La₄Ir₂S (lanthanum iridium sulfide) in C2/m, monoclinic; r2SCAN (remark: metallic, and in good metals electrons carry most of the heat); Pugh's ductility index (B/G): 2.53; longitudinal wave velocity: 3.01 km/s; transverse elastic wave velocity vt: 1.53 km/s; average sound velocity: 1.72 km/s; θ_Debye: 163 K; theoretical minimum κL: 0.35 W/m-K
ScHf4In5 in P4/mmm; r2SCAN (remark: metallic, and in good metals electrons carry most of the heat); Pugh's ductility index (B/G): 1.73; longitudinal wave velocity: 4.12 km/s; transverse elastic wave velocity vt: 2.36 km/s; average sound velocity: 2.62 km/s; θ_Debye: 280 K; theoretical minimum κL: 0.64 W/m-K
SrMnCr2O8 in P-3m1; r2SCAN+U; Pugh's ductility index (B/G): 3.03; longitudinal wave velocity: 5.25 km/s; transverse elastic wave velocity vt: 2.51 km/s; average sound velocity: 2.83 km/s; θ_Debye: 342 K; theoretical minimum κL: 0.94 W/m-K
intermetallic La₈IrPd₂ in C2/m, monoclinic; r2SCAN (remark: metallic, and in good metals electrons carry most of the heat); Pugh's ductility index (B/G): 1.93; longitudinal wave velocity: 2.72 km/s; transverse elastic wave velocity vt: 1.50 km/s; average sound velocity: 1.67 km/s; θ_Debye: 156 K; theoretical minimum κL: 0.31 W/m-K
Mn₃TiS₆ (manganese titanium sulfide) in R3, rhombohedral; r2SCAN (remark: metallic, and in good metals electrons carry most of the heat); Pugh's ductility index (B/G): 2.57; longitudinal wave velocity: 5.91 km/s; transverse elastic wave velocity vt: 2.99 km/s; average sound velocity: 3.36 km/s; θ_Debye: 379 K; theoretical minimum κL: 0.95 W/m-K
CaSF in I4/mmm, tetragonal; r2SCAN; Pugh's ductility index (B/G): 3.25; longitudinal wave velocity: 5.72 km/s; transverse elastic wave velocity vt: 2.67 km/s; average sound velocity: 3.01 km/s; θ_Debye: 344 K; theoretical minimum κL: 0.91 W/m-K
TiNi2Pd3 in Cmmm; r2SCAN (remark: metallic, and in good metals electrons carry most of the heat); Pugh's ductility index (B/G): 2.37; longitudinal wave velocity: 5.44 km/s; transverse elastic wave velocity vt: 2.83 km/s; average sound velocity: 3.16 km/s; θ_Debye: 396 K; theoretical minimum κL: 1.1 W/m-K
Sr₂ZnSnS₅ (strontium zinc tin sulfide) in Cmc2₁, orthorhombic; r2SCAN; Pugh's ductility index (B/G): 1.98; longitudinal wave velocity: 4.36 km/s; transverse elastic wave velocity vt: 2.40 km/s; average sound velocity: 2.67 km/s; θ_Debye: 279 K; theoretical minimum κL: 0.62 W/m-K